Simulation summary

* TaCoHg2O6 (R-3, no. 148): hybrid DFT (HSE06) calculated band gap 2.74 eV